First-principles data

RbKHgS2 (space group P4/nmm) by r²SCAN -> unit cell volume (10 atoms) 360.7 Å³, volume per atom 36.07 Å³
Cd<sub>3</sub>Be<sub>3</sub>S<sub>2</sub>Se<sub>4</sub> (space group #156) by PBEsol -> unit cell volume 253.3 Å³, number of formula units Z 1
Sr<sub>2</sub>Rh<sub>3</sub>Ir intermetallic (space group #166) by r²SCAN -> unit cell volume (hexagonal axes, Z = 3) 341.8 Å³, volume per atom 18.99 Å³
La<sub>2</sub>Fe<sub>5</sub>Co<sub>12</sub> intermetallic (space group #166) by r²SCAN -> unit cell volume (hexagonal axes, 57 atoms) 771.8 Å³
Cu4FeGe2S7 (space group C2) by r²SCAN -> unit cell volume (Z = 2) 513.2 Å³
CuPt<sub>3</sub>Al<sub>8</sub> intermetallic (space group #221) by OFR2 -> unit cell volume (Z = 1) 200.3 Å³
barium calcium antimonide (BaCaSb) (space group #139) by r2SCAN+rVV10 -> unit cell volume 447.2 Å³, number of atoms in the cell 12, volume per atom 37.27 Å³
magnesium aluminum sulfide (MgAl<sub>4</sub>S<sub>7</sub>) (space group #216) by r²SCAN -> unit cell volume 1131 Å³, number of atoms in the cell 48
Fe<sub>2</sub>CoPd<sub>2</sub> intermetallic (space group #107) by PBEsol -> unit cell volume (Z = 2) 125.8 Å³
alpha-Mg<sub>2</sub>C<sub>3</sub> by HSE06 -> unit cell volume 125.4 Å³, number of atoms in the cell 10, volume per atom 12.54 Å³
palladium boride (PdB) (space group #62) by r²SCAN -> unit cell volume 85.44 Å³, number of atoms in the cell 8, volume per atom 10.68 Å³
molybdenum iron cobalt boride (Mo<sub>3</sub>Fe<sub>2</sub>CoB<sub>3</sub>) (space group #38) by PBEsol -> unit cell volume 182.4 Å³, number of atoms in the cell 18